## TaMo2B2 [P4/mbm]
r²SCAN results
Ta 5d PDOS per atom integrated over occupied states: 3.8
mean energy of the filled tantalum 5d states measured from the Fermi level: -3.46 eV
Mo 4d PDOS per atom integrated over occupied states: 5.2
mean energy of the filled molybdenum 4d states measured from the Fermi level: -3.64 eV
B 2p PDOS per atom integrated over occupied states: 2.5
mean energy of the filled boron 2p states measured from the Fermi level: -4.70 eV

## IrGd2Ba3O9 [P-3m1, no. 164]
r²SCAN results
Ir 5d PDOS per atom integrated over occupied states: 6.0
iridium 5d band centre (filled states only, valence band top at zero): -4.98 eV
O 2p PDOS per atom integrated over occupied states: 5.0
oxygen 2p band centre (filled states only, valence band top at zero): -2.11 eV

## SnCrCuS4 [Imma, no. 74]
r²SCAN results
Sn 5p PDOS per atom integrated over occupied states: 2.0
S 3p PDOS per atom integrated over occupied states: 4.7
sulfur 3p band centre (filled states only, valence band top at zero): -3.40 eV

## Cs2SeBr4Cl2 [I4/mmm, no. 139]
r2SCAN+rVV10 results
Cs 5p PDOS per atom integrated over occupied states: 6.0
cesium 5p band centre (filled states only, valence band top at zero): -6.42 eV
Se 4p PDOS per atom integrated over occupied states: 3.1
Br 4p PDOS per atom integrated over occupied states: 5.4
bromine 4p band centre (filled states only, valence band top at zero): -1.25 eV
Cl 3p PDOS per atom integrated over occupied states: 5.4